According to DFT-r2SCAN, TaW2Si6 in C222 has an unscreened plasma frequency of 2.94 eV, a root-mean-square Fermi velocity of 4.63 ×10⁵ m/s, a figure of merit ρ0λ of 27.5 ×10⁻¹⁶ Ω m², a smallest principal plasma frequency of 2.20 eV, a maximum plasma energy ħω_p of 3.97 eV and a resistivity × MFP along the best axis of 14.8 ×10⁻¹⁶ Ω m².
According to DFT-r2SCAN, Zr4RhC2 in Cmcm has an unscreened plasma frequency of 2.73 eV, a root-mean-square Fermi velocity of 3.51 ×10⁵ m/s, a figure of merit ρ0λ of 25.7 ×10⁻¹⁶ Ω m², a smallest principal plasma frequency of 1.90 eV, a maximum plasma energy ħω_p of 3.89 eV and a resistivity × MFP along the best axis of 14.7 ×10⁻¹⁶ Ω m².
At the DFT-r2SCAN level, Ba8IrPtAu2 in P2/m shows an unscreened plasma frequency of 1.93 eV, a root-mean-square Fermi velocity of 3.79 ×10⁵ m/s, a smallest principal plasma frequency of 1.76 eV and a maximum plasma energy ħω_p of 2.02 eV.
At the DFT-r2SCAN level, LaCrRuP2 in I-4m2 shows an unscreened plasma frequency of 2.83 eV, a root-mean-square Fermi velocity of 4.00 ×10⁵ m/s, a figure of merit ρ0λ of 27.1 ×10⁻¹⁶ Ω m², a smallest principal plasma frequency of 2.03 eV, a maximum plasma energy ħω_p of 3.16 eV and a resistivity × MFP along the best axis of 21.8 ×10⁻¹⁶ Ω m².
At the DFT-r2SCAN level, VIrPtZn in P4mm shows an unscreened plasma frequency of 4.22 eV, a root-mean-square Fermi velocity of 5.08 ×10⁵ m/s, a figure of merit ρ0λ of 14.9 ×10⁻¹⁶ Ω m², a smallest principal plasma frequency of 3.19 eV, a maximum plasma energy ħω_p of 4.65 eV and a resistivity × MFP along the best axis of 12.3 ×10⁻¹⁶ Ω m².
At the DFT-r2SCAN level, Pd5Zn3 in Cmmm shows an unscreened plasma frequency of 5.36 eV, a root-mean-square Fermi velocity of 7.43 ×10⁵ m/s, a figure of merit ρ0λ of 13.4 ×10⁻¹⁶ Ω m², a smallest principal plasma frequency of 4.83 eV, a maximum plasma energy ħω_p of 5.80 eV and a resistivity × MFP along the best axis of 11.8 ×10⁻¹⁶ Ω m².
At the DFT-r2SCAN level, Ca3MgIn in Cmcm shows an unscreened plasma frequency of 3.23 eV, a root-mean-square Fermi velocity of 4.71 ×10⁵ m/s, a figure of merit ρ0λ of 23.6 ×10⁻¹⁶ Ω m², a smallest principal plasma frequency of 3.11 eV, a maximum plasma energy ħω_p of 3.41 eV and a resistivity × MFP along the best axis of 22.8 ×10⁻¹⁶ Ω m².
According to DFT-r2SCAN, CeNiRuGe2 in P4/nmm has an unscreened plasma frequency of 2.60 eV, a root-mean-square Fermi velocity of 2.75 ×10⁵ m/s, a figure of merit ρ0λ of 22.1 ×10⁻¹⁶ Ω m², a smallest principal plasma frequency of 1.52 eV, a maximum plasma energy ħω_p of 3.00 eV and a resistivity × MFP along the best axis of 16.8 ×10⁻¹⁶ Ω m².
According to r2SCAN+rVV10, YbPdBi in F-43m has an unscreened plasma frequency of 2.46 eV, a root-mean-square Fermi velocity of 1.34 ×10⁵ m/s and a figure of merit ρ0λ of 20.3 ×10⁻¹⁶ Ω m².
According to DFT-r2SCAN, Zr3Pt3ZnAl2 in Amm2 has an unscreened plasma frequency of 3.47 eV, a root-mean-square Fermi velocity of 3.86 ×10⁵ m/s, a figure of merit ρ0λ of 18.7 ×10⁻¹⁶ Ω m², a smallest principal plasma frequency of 1.33 eV, a maximum plasma energy ħω_p of 5.55 eV and a resistivity × MFP along the best axis of 8.04 ×10⁻¹⁶ Ω m².
According to DFT-r2SCAN, CaZr2N3 in Immm has an unscreened plasma frequency of 3.01 eV, a root-mean-square Fermi velocity of 2.99 ×10⁵ m/s, a figure of merit ρ0λ of 22.0 ×10⁻¹⁶ Ω m², a smallest principal plasma frequency of 2.35 eV, a maximum plasma energy ħω_p of 3.56 eV and a resistivity × MFP along the best axis of 15.2 ×10⁻¹⁶ Ω m².
According to DFT-r2SCAN, LaGa4 in Imma has an unscreened plasma frequency of 4.64 eV, a root-mean-square Fermi velocity of 6.56 ×10⁵ m/s, a figure of merit ρ0λ of 16.2 ×10⁻¹⁶ Ω m², a smallest principal plasma frequency of 4.18 eV, a maximum plasma energy ħω_p of 5.32 eV and a resistivity × MFP along the best axis of 13.3 ×10⁻¹⁶ Ω m².
According to DFT-r2SCAN, Ni4GaP in Pmc21 has an unscreened plasma frequency of 3.18 eV, a root-mean-square Fermi velocity of 3.81 ×10⁵ m/s, a figure of merit ρ0λ of 20.0 ×10⁻¹⁶ Ω m², a smallest principal plasma frequency of 2.40 eV, a maximum plasma energy ħω_p of 3.70 eV and a resistivity × MFP along the best axis of 14.7 ×10⁻¹⁶ Ω m².
At the DFT-r2SCAN level, Sc3InO in Cm shows an unscreened plasma frequency of 1.92 eV, a root-mean-square Fermi velocity of 2.36 ×10⁵ m/s, a figure of merit ρ0λ of 33.3 ×10⁻¹⁶ Ω m², a smallest principal plasma frequency of 1.60 eV, a maximum plasma energy ħω_p of 2.24 eV and a resistivity × MFP along the best axis of 23.7 ×10⁻¹⁶ Ω m².
At the DFT-r2SCAN level, Gd3AlO in Pm-3m shows an unscreened plasma frequency of 1.80 eV, a root-mean-square Fermi velocity of 2.61 ×10⁵ m/s and a figure of merit ρ0λ of 44.7 ×10⁻¹⁶ Ω m².
At the DFT-r2SCAN level, Ag2BiMnS4 in Pmn21 shows an unscreened plasma frequency of 1.36 eV, a root-mean-square Fermi velocity of 2.43 ×10⁵ m/s, a figure of merit ρ0λ of 67.9 ×10⁻¹⁶ Ω m², a smallest principal plasma frequency of 1.13 eV, a maximum plasma energy ħω_p of 1.61 eV and a resistivity × MFP along the best axis of 52.2 ×10⁻¹⁶ Ω m².
At the DFT-r2SCAN level, Pt2InGe in Pbcm shows an unscreened plasma frequency of 5.55 eV, a root-mean-square Fermi velocity of 8.26 ×10⁵ m/s, a figure of merit ρ0λ of 14.2 ×10⁻¹⁶ Ω m², a smallest principal plasma frequency of 4.88 eV, a maximum plasma energy ħω_p of 6.54 eV and a resistivity × MFP along the best axis of 11.2 ×10⁻¹⁶ Ω m².
According to DFT-r2SCAN, U3NpOs2 in Cm has an unscreened plasma frequency of 1.46 eV, a root-mean-square Fermi velocity of 1.16 ×10⁵ m/s, a figure of merit ρ0λ of 29.9 ×10⁻¹⁶ Ω m², a smallest principal plasma frequency of 1.34 eV, a maximum plasma energy ħω_p of 1.52 eV and a resistivity × MFP along the best axis of 25.6 ×10⁻¹⁶ Ω m².
According to DFT-r2SCAN, LaSc2Cu4Al in R-3m has an unscreened plasma frequency of 2.56 eV, a root-mean-square Fermi velocity of 2.72 ×10⁵ m/s, a figure of merit ρ0λ of 22.9 ×10⁻¹⁶ Ω m², a smallest principal plasma frequency of 2.35 eV, a maximum plasma energy ħω_p of 2.66 eV and a resistivity × MFP along the best axis of 20.8 ×10⁻¹⁶ Ω m².
According to DFT-r2SCAN, Sr2Au6ZnAl in C2/m has an unscreened plasma frequency of 4.18 eV, a root-mean-square Fermi velocity of 6.50 ×10⁵ m/s, a figure of merit ρ0λ of 19.4 ×10⁻¹⁶ Ω m², a smallest principal plasma frequency of 3.35 eV, a maximum plasma energy ħω_p of 4.59 eV and a resistivity × MFP along the best axis of 16.8 ×10⁻¹⁶ Ω m².
At the DFT-r2SCAN level, La2ZnGa in Fm-3m shows an unscreened plasma frequency of 3.31 eV, a root-mean-square Fermi velocity of 3.44 ×10⁵ m/s and a figure of merit ρ0λ of 20.0 ×10⁻¹⁶ Ω m².
At the DFT-r2SCAN level, Rb in I4/mmm shows an unscreened plasma frequency of 3.82 eV, a root-mean-square Fermi velocity of 7.87 ×10⁵ m/s and a figure of merit ρ0λ of 26.4 ×10⁻¹⁶ Ω m². In experiments on Rb (Im-3m), the plasma energy is 3.65 eV (from optical plasma edge, core polarisation neglected).
According to r2SCAN+rVV10, Y8GeSb4Se3 in R-3m has an unscreened plasma frequency of 3.48 eV, a root-mean-square Fermi velocity of 7.23 ×10⁵ m/s, a figure of merit ρ0λ of 29.5 ×10⁻¹⁶ Ω m², a smallest principal plasma frequency of 3.44 eV, a maximum plasma energy ħω_p of 3.50 eV and a resistivity × MFP along the best axis of 29.2 ×10⁻¹⁶ Ω m².
At the DFT-r2SCAN level, Pt6Bi2P in C2/m shows an unscreened plasma frequency of 3.95 eV, a root-mean-square Fermi velocity of 3.96 ×10⁵ m/s, a figure of merit ρ0λ of 13.5 ×10⁻¹⁶ Ω m², a smallest principal plasma frequency of 3.30 eV, a maximum plasma energy ħω_p of 4.46 eV and a resistivity × MFP along the best axis of 10.1 ×10⁻¹⁶ Ω m².
According to DFT-r2SCAN, YbCd3O4 in Cmmm has an unscreened plasma frequency of 2.34 eV, a root-mean-square Fermi velocity of 2.05 ×10⁵ m/s, a figure of merit ρ0λ of 45.0 ×10⁻¹⁶ Ω m², a smallest principal plasma frequency of 2.18 eV, a maximum plasma energy ħω_p of 2.42 eV and a resistivity × MFP along the best axis of 40.8 ×10⁻¹⁶ Ω m².
According to DFT-r2SCAN, Mo2AlC in R3m has an unscreened plasma frequency of 5.11 eV, a root-mean-square Fermi velocity of 5.47 ×10⁵ m/s, a figure of merit ρ0λ of 10.8 ×10⁻¹⁶ Ω m², a smallest principal plasma frequency of 3.34 eV, a maximum plasma energy ħω_p of 5.80 eV and a resistivity × MFP along the best axis of 8.86 ×10⁻¹⁶ Ω m².
According to DFT-r2SCAN, Pt12InSn3 in P4/mmm has an unscreened plasma frequency of 2.24 eV, a root-mean-square Fermi velocity of 2.85 ×10⁵ m/s, a figure of merit ρ0λ of 30.1 ×10⁻¹⁶ Ω m², a smallest principal plasma frequency of 1.99 eV, a maximum plasma energy ħω_p of 2.35 eV and a resistivity × MFP along the best axis of 27.6 ×10⁻¹⁶ Ω m².
According to DFT-r2SCAN, NiRuSn4 in I4/mcm has an unscreened plasma frequency of 3.93 eV, a root-mean-square Fermi velocity of 5.15 ×10⁵ m/s, a figure of merit ρ0λ of 18.2 ×10⁻¹⁶ Ω m², a smallest principal plasma frequency of 3.37 eV, a maximum plasma energy ħω_p of 4.18 eV and a resistivity × MFP along the best axis of 16.7 ×10⁻¹⁶ Ω m².
According to DFT-r2SCAN, MgZrCr in P4/nmm has an unscreened plasma frequency of 3.74 eV, a root-mean-square Fermi velocity of 4.51 ×10⁵ m/s, a figure of merit ρ0λ of 18.0 ×10⁻¹⁶ Ω m², a smallest principal plasma frequency of 0.78 eV, a maximum plasma energy ħω_p of 4.55 eV and a resistivity × MFP along the best axis of 12.3 ×10⁻¹⁶ Ω m².
According to DFT-r2SCAN, SrAu3Ge2 in C2/m has an unscreened plasma frequency of 4.22 eV, a root-mean-square Fermi velocity of 6.35 ×10⁵ m/s, a figure of merit ρ0λ of 18.5 ×10⁻¹⁶ Ω m², a smallest principal plasma frequency of 3.23 eV, a maximum plasma energy ħω_p of 5.46 eV and a resistivity × MFP along the best axis of 11.9 ×10⁻¹⁶ Ω m².
At the DFT-r2SCAN level, Sr2Cu6Zn3 in R-3c shows an unscreened plasma frequency of 4.66 eV, a root-mean-square Fermi velocity of 5.99 ×10⁵ m/s, a figure of merit ρ0λ of 14.3 ×10⁻¹⁶ Ω m², a smallest principal plasma frequency of 4.58 eV, a maximum plasma energy ħω_p of 4.82 eV and a resistivity × MFP along the best axis of 13.6 ×10⁻¹⁶ Ω m².
According to DFT-r2SCAN, Ba5ScTi4O15 in Cm has an unscreened plasma frequency of 1.02 eV, a root-mean-square Fermi velocity of 1.37 ×10⁵ m/s, a figure of merit ρ0λ of 72.8 ×10⁻¹⁶ Ω m², a smallest principal plasma frequency of 0.76 eV, a maximum plasma energy ħω_p of 1.29 eV and a resistivity × MFP along the best axis of 55.7 ×10⁻¹⁶ Ω m².